According to r²SCAN, AlMg14La (Amm2) has a states at the Fermi level per eV per atom of its element (La 5d) of 1.01, a states at the Fermi level per eV per atom of its element (La 4f) of 0.083 and a states at the Fermi level per eV per atom of its element (Al 3p) of 0.37.
According to r²SCAN, Ti6NbPt5 (P2/m) has a states at the Fermi level per eV per atom of its element (Ti 3d) of 0.77, a states at the Fermi level per eV per atom of its element (Nb 4d) of 0.70 and a states at the Fermi level per eV per atom of its element (Pt 5d) of 0.25.
According to r²SCAN, Pt3Pd4Fe2 (C2/m) has a states at the Fermi level per eV per atom of its element (Fe 3d) of 0.84, a states at the Fermi level per eV per atom of its element (Pd 4d) of 0.60 and a states at the Fermi level per eV per atom of its element (Pt 5d) of 0.67.
At the r2SCAN+U level, In2FeTeO8 (Cmmm) shows a states at the Fermi level per eV per atom of its element (Fe 3d) of 0.11, a states at the Fermi level per eV per atom of its element (In 5s) of 0.004, a states at the Fermi level per eV per atom of its element (In 5p) of 0.005, a states at the Fermi level per eV per atom of its element (Te 5s) of 0.002, a states at the Fermi level per eV per atom of its element (Te 5p) of 0.003 and a states at the Fermi level per eV per atom of its element (O 2p) of 0.14.